First-principles data

Pd15Ga4Bi [P4/mmm] was studied in r2SCAN, where its total DOS at the Fermi energy calculated with SOC equals 0.64 per eV per atom. Within r2SCAN, TiTa3Fe8 [R3m] is found to have a total DOS at the Fermi energy calculated with SOC of 0.87 per eV per atom and a cohesive energy Ec including the spin-orbit interaction of 5.45 eV atom⁻¹.